Simulation summary

Task: estimate the PBE result for MoVTaP₃ (P6̄, No. 174).
Answer: unit cell volume 87.71 Å³ and number of atoms in the cell 6

Q: What does r2SCAN give for GaInCr₄C₂ (P6̄m2, No. 187)?
A: The unit cell volume is 101.4 Å³ and the number of atoms in the cell is 8.

Task: estimate the r2SCAN result for Au₂Pd₂Ca₅ (Cmce, No. 64).
Answer: unit cell volume (36 atoms) 916.9 Å³

Task: estimate the PBEsol result for YNa₂AgCl₆ (R3, No. 146).
Answer: unit cell volume (hexagonal axes) 750.5 Å³ and number of atoms in the cell 30

Q: What does PBE give for betaII-lithium manganese orthosilicate?
A: The unit cell volume (16 atoms) is 172.3 Å³ and the volume per atom is 10.77 Å³.

Q: What does PBEsol give for MoFe2Al (Fm-3m) (remark: not the ground state)?
A: The unit cell volume is 193.2 Å³ and the number of formula units Z is 4.

Q: What does TM give for CuGa2PS2 (I-4m2)?
A: The unit cell volume is 227.7 Å³, the number of atoms in the cell is 12 and the volume per atom is 18.97 Å³.

Task: estimate the LDA result for ZnMg₅Te₆ (P3̄1m, No. 162).
Answer: unit cell volume (Z = 1) 304.1 Å³

Q: What does r2SCAN+rVV10 give for PdGeAs2 (Cc)?
A: The unit cell volume (32 atoms) is 611.5 Å³ and the volume per atom is 19.11 Å³.

Task: estimate the PET-OMat-S (machine-learned potential) result for AlV₅ (Cmmm, No. 65).
Answer: unit cell volume (Z = 2) 165.0 Å³ and volume per atom 13.75 Å³

Q: What does PET-OMat-S (machine-learned potential) give for Ti3ZnAl2 (P4/mmm)?
A: The unit cell volume (6 atoms) is 95.88 Å³ and the volume per atom is 15.98 Å³.

Task: estimate the r2SCAN result for karrooite (magnesium dititanate) (Cmcm, No. 63).
Answer: unit cell volume (32 atoms) 363.2 Å³ and volume per atom 11.35 Å³

Task: estimate the PBE result for iron(II) carbodiimide (R3̄m, No. 166).
Answer: unit cell volume (hexagonal axes, Z = 3) 122.9 Å³

Task: estimate the r2SCAN result for TiNb15 (Pm-3m).
Answer: unit cell volume (16 atoms) 287.5 Å³ and volume per atom 17.97 Å³

Task: estimate the PET-OMat-S+D3(BJ) (machine-learned potential) result for CuAlCl2Br2 (Cm).
Answer: unit cell volume 275.9 Å³, number of atoms in the cell 12 and volume per atom 22.99 Å³

Q: What does PET-OMAD-S (machine-learned potential) give for Ba2GeSe4 (P21/m)?
A: The unit cell volume (14 atoms) is 421.4 Å³.